First-principles data

## TiMo$_2$Cu [F-43m, #216]
DFT (r2SCAN) results
density of states within about 0.2 eV of the Fermi level: 1.103 states/eV per atom
mean Fermi velocity: 2.595 10⁵ m/s
Drude plasma energy (mean over directions): 4.648 eV
resistivity times mean free path, ρλ (mean over directions): 7.473 10⁻¹⁶ Ω m²

## BaSrCeCrO6 [P1]
r²SCAN+U results
energy above hull: 77 meV/atom
density: 6.07 g/cm³

## BaAgP [P63/mmc], holes
HSE06 + SOC results
highest power factor over relaxation time (300 K): 5.4 ×10¹⁰ W/(m K² s)
highest power factor over relaxation time (600 K): 14 ×10¹⁰ W/(m K² s)
highest power factor over relaxation time (900 K): 25 ×10¹⁰ W/(m K² s)

## Na3Mg2Mo3O8 [I213]
r²SCAN+U, by a search for non-collinear orders results
net moment with spins free to turn: 0.00 μB per formula unit